- CuGaTa (I4/mmm): r2SCAN meta-GGA Fermi-level density of states 0.37 per eV per atom
- MnRuP (P21/c): r2SCAN meta-GGA Fermi-level density of states 0.61 per eV per atom
- Ga₃Ge₄NiSr₂ (P-4m2): r2SCAN meta-GGA Fermi-level density of states 0.32 per eV per atom
- CaCuZn2 (R3m): r2SCAN meta-GGA Fermi-level density of states 0.43 per eV per atom